First-principles data

When a substitutionally disordered alloy of Ru1−xTix (x = 0.5) (P63/mmc, hexagonal) is calculated with DFT-r2SCAN (remark: The cell didn't keep the structure that is given, since the atoms of one kind of site moved 0.44 Å together, its atoms lie 0.43 Å (rms) from their sites and it was strained by 11%, so its values are those of a distorted form), the heat of formation is -0.36 eV per atom. When hole carriers in zinc-blende gallium(III) arsenide (F-43m, cubic) is calculated with HSE06+SOC, the largest ratio of power factor to scattering time at 300 K with a thermopower of at least 100 μV/K in magnitude is 5.8 ×10¹⁰ W/(m K² s) and the largest ratio of power factor to scattering time at 600 K with a thermopower of at least 100 μV/K in magnitude is 25 ×10¹⁰ W/(m K² s). We ran r²SCAN+rVV10 on Cs2PbO2 (P-1) and found that its D_calc is 6.04 g/cc, its energy relative to the most stable decomposition products is -15 meV/atom and its crystal binding energy relative to isolated atoms is 3.48 eV per atom. When BaP10 (Cmc21) is calculated with DFT-r2SCAN, the maximum thickness-shear electromechanical coupling coefficient k² is 2.4 %, the largest effective e_31 of a substrate-clamped film is 0.20 C/m² and the (e_31,f²/ε)_max is 0.35 GPa.